{"compound": "trigonal SnSrTeO6", "space_group": "P312, No. 149", "system": "F_O, in the growth that favours it most", "method": "r2SCAN with HSE06 band edges", "formation energy with the Fermi level at midgap [eV]": 0.60}
{"compound": "tetragonal Zn2YLaAs2O2", "space_group": "P4mm, No. 99", "system": "C_As, site 1b at 0.5 0.5 0.8, in the growth that favours it most", "method": "r2SCAN with HSE06 band edges", "formation energy with the Fermi level at midgap [eV]": 2.81}
{"compound": "In2SnO5", "space_group": "Cmcm", "system": "Al on Sn's site, in the growth that favours it most", "method": "r2SCAN with HSE06 band edges", "remark": "further charges may be stable", "formation energy with the Fermi level at midgap [eV]": 1.93}
{"compound": "monoclinic ordered Mg0.8Zn0.2O", "space_group": "C2/m, No. 12", "system": "Li_Zn, in the growth that favours it most", "method": "r2SCAN with HSE06 band edges", "remark": "further charges may be stable", "formation energy with the Fermi level at midgap [eV]": -0.77}
{"compound": "hexagonal AgLa3SiS7", "space_group": "P6_3, No. 173", "system": "P_Si, in the growth that favours it most", "method": "r2SCAN with HSE06 band edges", "remark": "further charges may be stable", "formation energy with the Fermi level at midgap [eV]": -0.06}
{"compound": "rhombohedral ZnMgTeSe", "space_group": "R3m, No. 160", "system": "Mg_Zn, in the growth that favours it most", "method": "r2SCAN+rVV10 with HSE06 band edges", "formation energy with the Fermi level at midgap [eV]": 0.06}
{"compound": "orthorhombic AgSrAsO4", "space_group": "Cmcm, No. 63", "system": "V_Ag, in equilibrium with the phases into which the crystal would decompose", "method": "r2SCAN with HSE06 band edges", "remark": "further charges may be stable", "formation energy with the Fermi level at midgap [eV]": 0.30}
{"compound": "Sr2AlGeP", "space_group": "P21/m", "system": "Al vacancy, in the growth that favours it most", "method": "r2SCAN+rVV10 with HSE06 band edges", "formation energy with the Fermi level at midgap [eV]": 1.26}